Calculated properties

We ran r2SCAN+rVV10 on I41/amd WB(001) on F-43m InAs(100) and found that its shortest interatomic distance across the interface is 2.10 Å and its interface dipole Δ is -0.722 eV.

When O vacancy in Ba3MgSb2O9 in P63/mmc (site 6h at 0.52 0.04 0.25) is calculated with r2SCAN with HSE06 band edges, the zero-phonon energy for hole capture at a centre of charge +1 is 2.56 eV, the reorganisation energy λ for hole capture by a centre of charge +1 is 1.43 eV, the mean phonon energy ħω for hole capture at q = +1 is 46 meV, the lower bound on the Huang–Rhys factor S for hole capture in charge state +1 is 31.0, the classical energy barrier for hole capture by multiphonon emission at charge +1 is 0.22 eV and the peak photon energy emitted if hole capture by the +1 charge state is radiative is 1.13 eV.

We ran r²SCAN on Sn4 Y5 in Pnma and found that its mean Bader charge on yttrium atoms is 1.57 e and its mean Bader charge on tin atoms is -1.96 e.

We ran PBEsol on H6 Li2 Pt1 in Fm-3m (+2% strain along the [110] axis, no transverse cell relaxation) and found that its energy relative to the unstrained structure is 0.467 meV per atom and its stress along the uniaxial loading direction (positive for tension) is 1.352 GPa.

When Mn4 Nb2 O9 in P-3c1 is calculated with r2SCAN0, the computed Eg^dir is 4.77 eV.

When In substituting for Cd in CdZn3Se2Te2 in P3m1 (1 in 4) is calculated with r²SCAN, the cell length a is 4.237 Å, the unit-cell parameter c is 14.11 Å, the average of the 4 shortest interatomic distances from the doping site is 2.773 Å and the change in cell volume per atom is 1.025 %.

When the neutral Pd vacancy (next to 2 Ge and 9 Pd) in Ge1 Pd4 in Cmmm (30-atom supercell, Ge-rich conditions) is calculated with HSE06 (remark: doubtful: it includes the strain energy of another functional's geometry), the defect formation enthalpy ΔHf is 0.91 eV.

When Al3 Ba1 Ca2 Ga2 in P6₃/mmc is calculated with r²SCAN, the CIE L* is 79, the colour parameter a* is -2, the b* is 3 and the CIELAB chroma is 3.

When Ga1 Ni2 O4(111) surface in Fd-3m (Ni termination above Ga) is calculated with r²SCAN, the work function Φ is 2.80 eV.

When Ba5 Ge1 In2 in I4/mcm is calculated with r²SCAN, the formation energy is -0.48 eV per atom.

When (In₂O₃)₀.₃₃₃(HfO₂)₀.₃₄₇(ZrO₂)₀.₃₂ glass is calculated with r2SCAN+rVV10 (remark: a learned potential made the glass; this method failed its lab check; its conductivities tend to be low), the Allen–Feldman thermal conductivity κAF at 300 K is 0.860 W/m·K and the thermal diffusivity a (T = 300 K) is 0.343 mm²/s.

When At6 Cs1 K5 in C2/m is calculated with r2SCAN+rVV10, the energy above the hull (EAH) is 14 meV per atom, the mass density is 4.52 g/cm³ and the heat of formation with spin-orbit effects included is -1.383 eV per atom.

We ran r2SCAN+rVV10 on Ge₁₅As₁₇Sb₅Te₆₃ glass (remark: a learned potential made the glass) and found that its ρ is 5.42 g/cm³.

We ran r2SCAN+rVV10 on CuAu-ordered InGaSb2 in P-4m2 (remark: without LO-TO splitting) and found that its ω_max(Γ) is 208 cm-1.

We ran r2SCAN shifted to the HSE06 gap+SOC on Bi1 S3 Y1 in P2₁/m and found that its computed energy difference ΔE (absorption onset minus band gap) is 0.35 eV, its energy at which direct absorption first reaches 10 per micrometre is 2.58 eV, its direct contribution to the absorption coefficient at 589 nm is 0.00 per μm and its ideal solar cell efficiency η (thickness L = 0.5 μm, direct absorption) is 15.2 %.

We ran r²SCAN on C1 Cr2 Ga1 in P6₃/mmc (600 K) and found that its median phonon MFP for thermal transport is 10 nm, its median vg (heat carriers) is 3.0 km/s and its median heat-carrier lifetime is 3.3 ps.

We ran r²SCAN on Ge2 Ir1 Ni1 in Pmc2₁ and found that its computed band gap Eg is 0.00 eV.

When YOF (01-12) on top of Fe (110) is calculated with r2SCAN+rVV10 (remark: this method missed its lab check), the optical dielectric constant of the film along the surface normal is 3.31.

We ran r2SCAN+rVV10 on β-Sb₂Te₃ and found that its distance between the nearest antimony and tellurium atoms is 2.97 Å.

We ran r²SCAN on Ag1 Al3 O5 in P2₁/m and found that its formation energy is -2.78 eV per atom.

When B2 Nb2 Ru5 V1 in P4/mbm is calculated with r²SCAN, the B 2p electron count per atom (filled states) is 2.5 and the occupied B 2p band centre relative to EF is -4.79 eV.

We ran r²SCAN on Ag1 Pt5 Zn4 in P4/mmm and found that its plasma energy is 7.11 eV, its root-mean-square Fermi velocity is 10.6 ×10⁵ m/s, its product of electrical resistivity ρ and carrier mean free path λ is 10.8 ×10⁻¹⁶ Ω m², its smallest principal plasma frequency is 7.06 eV, its ωp,max is 7.13 eV and its product of bulk resistivity and mean free path (ρ0λ) along the optimal axis is 10.2 ×10⁻¹⁶ Ω m².

We ran HSE06 on SrCaSn in Pnma and found that its computed band gap Eg is 0.67 eV.

When Al1 Ge1 Mo6 in Pm-3 is calculated with r²SCAN, the PDOS(EF) of molybdenum 4d orbitals per eV per atom of Mo is 0.58, the PDOS(EF) of aluminum 3p orbitals per eV per atom of Al is 0.13, the PDOS(EF) of germanium 4s orbitals per eV per atom of Ge is 0.011 and the PDOS(EF) of germanium 4p orbitals per eV per atom of Ge is 0.13.